Calculated properties

formula & symmetry & method & result \\
\hline
Pd$_{5}$Sc$_{2}$Ti & Pbam, orthorhombic & r²SCAN & cell volume (Z = 2) 259.7 Å³; volume per atom 16.23 Å³ \\
MoSe$_{2}$ & C2/m, monoclinic & rVV10 & unit cell volume (12 atoms) 259.8 Å³; volume per atom 21.65 Å³ \\
Sb$_{3}$Se$_{6}$Y & P2$_{1}$/m, monoclinic & r2SCAN+rVV10 & conventional cell volume (20 atoms) 554.8 Å³ \\
AgF$_{4}$Mg & I4/mcm, tetragonal & r²SCAN & cell volume V 278.4 Å³; number of atoms in the cell 24 \\
Ge$_{2}$PdSi$_{2}$Zr & C2, monoclinic & r2SCAN+rVV10 & unit cell volume 196.3 Å³; number of atoms in the cell 12 \\
CTa & P6$_{3}$/mmc, hexagonal & CHGNet 0.3.0 (machine-learned potential) & unit-cell volume 53.01 Å³; number of formula units Z 2 \\
Pd2Si & P63/mmc & GGA-PBE & unit cell volume (6 atoms) 86.57 Å³ \\
Bi$_{4}$Br$_{9}$Ca$_{12}$K$_{3}$Se$_{3}$ & Pm-3n, cubic & r²SCAN & unit cell volume 1959 Å³; number of formula units Z 2; volume per atom 31.60 Å³ \\
Cd$_{3}$S$_{4}$Zn & P-43m, cubic & SevenNet-l3i5 (machine-learned potential) & unit cell volume 196.5 Å³; number of formula units Z 1 \\
Al$_{2}$NP & Pmc2$_{1}$, orthorhombic & r²SCAN & cell volume V (Z = 2) 117.7 Å³; volume per atom 14.71 Å³ \\
Cu$_{2}$MnS$_{3}$SeSi & Cm, monoclinic & LDA & volume of the conventional unit cell 290.7 Å³; number of atoms in the cell 16 \\
AlGaGeMgN$_{4}$ & Ima2, orthorhombic & r²SCAN & volume of the unit cell (32 atoms) 364.6 Å³; volume per atom 11.39 Å³ \\
Cu$_{2}$La$_{3}$Zn$_{4}$ & C2/m, monoclinic & HSE12 & unit-cell volume (18 atoms) 405.0 Å³ \\
BaHf$_{2}$O$_{6}$Sr & P4/nbm, tetragonal & MACE-MPA-0 (machine-learned potential) & unit-cell volume 288.9 Å³; number of formula units Z 2; volume per atom 14.44 Å³ \\
BaOSZn & Cmcm, orthorhombic & LDA & unit cell volume (Z = 4) 291.5 Å³ \\
rutile IrO$_{2}$ & - & GGA-PBE & unit-cell volume (6 atoms) 65.09 Å³; volume per atom 10.85 Å³ \\
Pd4Te3S5 & R3 & GGA-PBE & volume of the unit cell (hexagonal axes) 737.9 Å³; number of atoms in the cell 36 \\
Al$_{2}$GaInSe$_{6}$ & R3, rhombohedral & GGA-PBEsol & conventional cell volume (hexagonal axes) 652.5 Å³; number of atoms in the cell 30 \\
Cs$_{3}$H$_{4}$K & I-43m, cubic & r2SCAN+rVV10 & unit-cell volume 407.2 Å³; number of formula units Z 2 \\
HfZrO2 & P321 & r²SCAN & conventional cell volume 151.8 Å³; number of formula units Z 3; volume per atom 12.65 Å³ \\
Cs2VF5 & Pnma & r2SCANh & conventional cell volume (Z = 4) 594.9 Å³ \\
AlAs$_{2}$Ga$_{3}$P$_{2}$ & Pm, monoclinic & GGA-PBEsol & unit cell volume 171.3 Å³; number of formula units Z 1 \\
NiPbSn$_{3}$ & C222$_{1}$, orthorhombic & PET-OMat-S (machine-learned potential) & cell volume 509.3 Å³; number of atoms in the cell 20; volume per atom 25.46 Å³ \\
B$_{4}$HfMo & P6/mmm, hexagonal & r²SCAN & unit cell volume (Z = 1) 55.62 Å³ \\